Calculated properties

According to PBE, hexagonal ZrBaSe3 has a volume of the unit cell (10 atoms) of 291.4 Å³.
At the LDA level, In4PAsSb2 (I-4) shows a unit cell volume of 476.0 Å³ and a number of formula units Z of 2.